V4ZnGeC2 (space group P-6m2), (10-10) surface, ending in Ge (out of V2Ge) over 2 V (out of V2Zn) and 2 C
functional: r²SCAN
electron work function: 4.0 eV

Pt4Pd5Zn (space group Pmmm), (110) surface, 6.7 Å film
functional: GGA-PBEsol
electron work function: 5.5 eV

cubic AgGaY<sub>2</sub> (space group Fm-3m, no. 225), (1 1 0) surface plane
functional: r²SCAN
electron work function: 3.6 eV

tetragonal GeMg (space group P4/mmm, no. 123), (1 0 1) surface plane
functional: r²SCAN
electron work function: 4.1 eV

tetragonal MnSbTi (space group P4/nmm, no. 129), (0 0 1) surface plane
functional: r²SCAN
electron work function: 3.6 eV

SrAl (space group R-3m), (11-20) surface, 11.2 Å film
functional: GGA-PBEsol
electron work function: 3.2 eV

trigonal Co<sub>2</sub>Fe<sub>7</sub> (space group P-3m1, no. 164), (10-10) surface plane, 10.3 Å film
functional: HSE03
electron work function: 4.2 eV

orthorhombic Al<sub>3</sub>Co<sub>5</sub> (space group Cmmm, no. 65), (0 0 1) surface plane, top layer Co<sub>2</sub>Al<sub>2</sub>, then Co<sub>3</sub>Al
functional: r²SCAN
electron work function: 4.8 eV